With r2SCAN, we obtain for Zr2TiNi4As4 in Pm a convex hull distance ΔE_hull of 37 meV atom⁻¹, an energy of cohesion of 5.01 eV per atom, a D(E_F) of 0.24 per eV per atom, a bare electronic specific heat coefficient γ of 6.2 mJ/(mol K²) and a ρ of 7.38 g/cm³. Calculations on Nb4GaAlC2 in No. 187 with r2SCAN yield a convex hull distance ΔE_hull of 4 meV atom⁻¹, an energy of cohesion of 6.52 eV per atom, a D(E_F) of 0.42 per eV per atom, a bare electronic specific heat coefficient γ of 7.84 mJ/(mol K²) and a ρ of 7.05 g/cm³. Calculations on Sc2PdAl in P4/mmm with r2SCAN yield a convex hull distance ΔE_hull of 38 meV atom⁻¹, an energy of cohesion of 4.61 eV per atom, a D(E_F) of 0.41 per eV per atom, a bare electronic specific heat coefficient γ of 3.84 mJ/(mol K²) and a ρ of 4.97 g/cm³. With r2SCAN, we obtain for CuAg6Au5 in No. 71 a convex hull distance ΔE_hull of 25 meV atom⁻¹, an energy of cohesion of 3.23 eV per atom, a D(E_F) of 0.26 per eV per atom, a bare electronic specific heat coefficient γ of 7.3 mJ/(mol K²), a ρ of 13.86 g/cm³ and a SOC-corrected formation energy of -0.045 eV per atom. With r2SCAN, we obtain for ZrNiSi3 in Cmmm a convex hull distance ΔE_hull of 0.0 meV atom⁻¹, an energy of cohesion of 5.50 eV per atom, a D(E_F) of 0.20 per eV per atom, a bare electronic specific heat coefficient γ of 2.30 mJ/(mol K²) and a ρ of 5.20 g/cm³. With r2SCAN, we obtain for Hf2ZrCu4Ge4 in No. 71 a convex hull distance ΔE_hull of 36 meV atom⁻¹, an energy of cohesion of 4.95 eV per atom, a D(E_F) of 0.40 per eV per atom, a bare electronic specific heat coefficient γ of 10.3 mJ/(mol K²), a ρ of 9.68 g/cm³ and a SOC-corrected formation energy of -0.447 eV per atom. Calculations on Sc2IrPt in No. 225 with r2SCAN yield a convex hull distance ΔE_hull of 35 meV atom⁻¹, an energy of cohesion of 6.40 eV per atom, a D(E_F) of 0.50 per eV per atom, a bare electronic specific heat coefficient γ of 4.68 mJ/(mol K²), a ρ of 11.55 g/cm³ and a SOC-corrected formation energy of -1.161 eV per atom. With r2SCAN, we obtain for BaCu4SnP2 in No. 123 a convex hull distance ΔE_hull of 48 meV atom⁻¹, an energy of cohesion of 3.84 eV per atom, a D(E_F) of 0.36 per eV per atom, a bare electronic specific heat coefficient γ of 6.72 mJ/(mol K²), a ρ of 6.26 g/cm³ and a SOC-corrected formation energy of -0.381 eV per atom. Calculations on YTaN2 in No. 62 with r2SCAN yield a convex hull distance ΔE_hull of 26 meV atom⁻¹, an energy of cohesion of 7.05 eV per atom, a D(E_F) of 0.10 per eV per atom, a bare electronic specific heat coefficient γ of 0.96 mJ/(mol K²), a ρ of 9.86 g/cm³ and a SOC-corrected formation energy of -1.630 eV per atom. With r2SCAN, we obtain for Co2Zn in No. 139 a convex hull distance ΔE_hull of 50 meV atom⁻¹, an energy of cohesion of 3.63 eV per atom, a D(E_F) of 0.52 per eV per atom, a bare electronic specific heat coefficient γ of 3.69 mJ/(mol K²) and a ρ of 8.77 g/cm³. Calculations on antifluorite potassium hexabromoiridate(IV) (K2IrBr6) with r2SCAN+rVV10 yield a convex hull distance ΔE_hull of 8 meV atom⁻¹, an energy of cohesion of 3.12 eV per atom, a D(E_F) of 0.52 per eV per atom, a bare electronic specific heat coefficient γ of 10.98 mJ/(mol K²), a ρ of 4.74 g/cm³ and a SOC-corrected formation energy of -1.096 eV per atom. Calculations on Ho2Al3Ge4 in No. 64 with r2SCAN yield a convex hull distance ΔE_hull of 59 meV atom⁻¹, a D(E_F) of 0.23 per eV per atom, a bare electronic specific heat coefficient γ of 4.86 mJ/(mol K²) and a ρ of 6.82 g/cm³. Calculations on TaCuAl2 in No. 123 with r2SCAN yield a convex hull distance ΔE_hull of 90 meV atom⁻¹, an energy of cohesion of 5.05 eV per atom, a D(E_F) of 0.24 per eV per atom, a bare electronic specific heat coefficient γ of 2.28 mJ/(mol K²), a ρ of 8.44 g/cm³ and a SOC-corrected formation energy of -0.283 eV per atom. With r2SCAN, we obtain for La2Pd3PtAs4 in P-4m2 a convex hull distance ΔE_hull of 51 meV atom⁻¹, an energy of cohesion of 4.74 eV per atom, a D(E_F) of 0.32 per eV per atom, a bare electronic specific heat coefficient γ of 7.6 mJ/(mol K²), a ρ of 9.19 g/cm³ and a SOC-corrected formation energy of -0.996 eV per atom. Calculations on Dy3Ru4Al12 in P63/mmc with r2SCAN yield a convex hull distance ΔE_hull of 0.0 meV atom⁻¹, a D(E_F) of 0.39 per eV per atom, a bare electronic specific heat coefficient γ of 17.3 mJ/(mol K²), a ρ of 6.39 g/cm³ and a net non-4f magnetic moment of 0.73 μB per formula unit. Experimentally, it has a density of 6.3 g/cm³ (Gd3Ru4Al12 type, single crystal, 298 K). Calculations on Zr4GaSn in No. 124 with r2SCAN yield a convex hull distance ΔE_hull of 46 meV atom⁻¹, an energy of cohesion of 5.32 eV per atom, a D(E_F) of 0.79 per eV per atom, a bare electronic specific heat coefficient γ of 11.16 mJ/(mol K²), a ρ of 7.07 g/cm³ and a SOC-corrected formation energy of -0.514 eV per atom. Calculations on Pt2GaBi in No. 11 with r2SCAN yield a convex hull distance ΔE_hull of 30 meV atom⁻¹, an energy of cohesion of 4.59 eV per atom, a D(E_F) of 0.42 per eV per atom, a bare electronic specific heat coefficient γ of 4.00 mJ/(mol K²), a ρ of 14.26 g/cm³ and a SOC-corrected formation energy of -0.391 eV per atom. With r2SCAN, we obtain for TaNb14Sb in P4/mmm a convex hull distance ΔE_hull of 48 meV atom⁻¹, an energy of cohesion of 6.34 eV per atom, a D(E_F) of 1.10 per eV per atom, a bare electronic specific heat coefficient γ of 41.4 mJ/(mol K²), a ρ of 9.11 g/cm³ and a SOC-corrected formation energy of -0.053 eV per atom. With r2SCAN, we obtain for YCo5P3 in No. 63 a convex hull distance ΔE_hull of 70 meV atom⁻¹, an energy of cohesion of 4.91 eV per atom, a D(E_F) of 0.38 per eV per atom, a bare electronic specific heat coefficient γ of 8.19 mJ/(mol K²) and a ρ of 6.99 g/cm³. With r2SCAN, we obtain for RhAl4 in No. 15 a convex hull distance ΔE_hull of 68 meV atom⁻¹, an energy of cohesion of 4.46 eV per atom, a D(E_F) of 0.22 per eV per atom, a bare electronic specific heat coefficient γ of 2.65 mJ/(mol K²) and a ρ of 4.39 g/cm³. With r2SCAN, we obtain for Hf3ZrAu2 in No. 99 a convex hull distance ΔE_hull of 1 meV atom⁻¹, an energy of cohesion of 5.73 eV per atom, a D(E_F) of 0.33 per eV per atom, a bare electronic specific heat coefficient γ of 4.68 mJ/(mol K²), a ρ of 13.77 g/cm³ and a SOC-corrected formation energy of -0.479 eV per atom. With r2SCAN, we obtain for LaMg5Ni2 in Immm a convex hull distance ΔE_hull of 39 meV atom⁻¹, an energy of cohesion of 2.84 eV per atom, a D(E_F) of 0.63 per eV per atom, a bare electronic specific heat coefficient γ of 11.84 mJ/(mol K²) and a ρ of 3.79 g/cm³. With r2SCAN+rVV10, we obtain for Ce2AgBr8 in No. 12 a convex hull distance ΔE_hull of 17 meV atom⁻¹, an energy of cohesion of 3.81 eV per atom, a D(E_F) of 0.91 per eV per atom, a bare electronic specific heat coefficient γ of 23.5 mJ/(mol K²) and a ρ of 5.22 g/cm³. Calculations on half-Heusler HfIrBi in No. 216 with r2SCAN yield a convex hull distance ΔE_hull of 0.0 meV atom⁻¹, an energy of cohesion of 5.96 eV per atom, a D(E_F) of 0.005 per eV per atom, a bare electronic specific heat coefficient γ of 0.033 mJ/(mol K²), a ρ of 14.57 g/cm³ and a SOC-corrected formation energy of -0.649 eV per atom.